Calculated properties

B3Sb2P [Cmc21]; r2SCAN meta-GGA; maximum zone-centre vibrational frequency of the computational cell: 741.2 cm⁻¹; formation energy referenced to the P63mc phases of BP and BSb: 45.09 meV per atom
Rb3TaSeTe3 [Cm], Cm order with 47% unlike pairs; PET-OMat-S (machine-learned potential); maximum zone-centre vibrational frequency of the computational cell: 274.8 cm⁻¹
ZrSrO3 [P21/m]; DFT (PBEsol); maximum zone-centre vibrational frequency of the computational cell: 759.1 cm⁻¹
V4WCr [P4/mmm]; SevenNet-0 (machine-learned potential); maximum zone-centre vibrational frequency of the computational cell: 261.7 cm⁻¹
ordered Ga0.75Al0.25As [Amm2]; GFN1-xTB (tight binding); maximum zone-centre vibrational frequency of the computational cell: 316.7 cm⁻¹
ZrVCoSi2 [I-4m2]; SevenNet-0 (machine-learned potential); maximum zone-centre vibrational frequency of the computational cell: 497.4 cm⁻¹
ordered Zr0.5Ti0.5TaSi [I4mm]; PET-OMAD-S (machine-learned potential); maximum zone-centre vibrational frequency of the computational cell: 383.1 cm⁻¹
CaZrN2 [R-3m]; DFT (PBEsol); maximum zone-centre vibrational frequency of the computational cell: 603.2 cm⁻¹